Calculated properties

compound  space group  functional  remark  magnetic moment per formula unit [μB]
ZnIn2P2  P-6m2  r2SCAN+rVV10  -  0.00
LiCr4Co3O12  Im-3, no. 204  PBE+U  another spin order may be lower  4.0
Y2ZnNiSe5  Cm  r2SCAN+rVV10  the magnetic order is undecided  0.01
NiV2O5  Amm2, no. 38  r2SCAN+U  -  0.00
V2W3O12  Cmm2, no. 35  r²SCAN  the magnetic order is undecided  0.00
CsKPb2F6  I-42m, no. 121  r²SCAN  -  0.00
Be2GeON2  I-4m2  r²SCAN  -  0.00
NaCoCl3  Cmc2_1, no. 36  rev-vdW-DF2  another spin order may be lower  3.0
BaAl2O(BO3)2  R32  r2SCAN0  -  0.00
Zr2Cd  I4/mmm, no. 139  r²SCAN  -  0.00
cubic perovskite NdAlO3  -  r2SCAN+rVV10  other calculations of this phase find no net moment  3.0
V6O7F5  Pm, no. 6  r2SCAN+U  -  11.00
Ac2Cu  I4/mmm, no. 139  GGA-PBE  -  0.00
CrCu8  I4/mmm  OFR2  another spin order may be lower  4.17
KCu2Cl4F  P-1, no. 2  r²SCAN  the magnetic order is undecided  0.00
NaTbO2  I4_1/amd, no. 141  r2SCAN+SOC  other calculations of this phase find no net moment  5.97
SrPd  Pm-3m  r²SCAN  -  0.00
BiIn2GaS6  P21/m  r2SCAN+rVV10  -  0.00
Mn2CoMg  F-43m  PBEsol+SOC  doubtful; another spin order may be lower  1.03
RbEuO2  R-3m  MS-PBEl  -  6.0
Co2VMoO8  C2/m, no. 12  r²SCAN  another spin order may be lower  1.00
Nb3VCrN5  R3m, no. 160  MS0  another spin order may be lower  4.14
ScMgAl2  P4/mmm, no. 123  r²SCAN  -  0.00
CsRbO  P2_1/m, no. 11  r²SCAN  -  0.00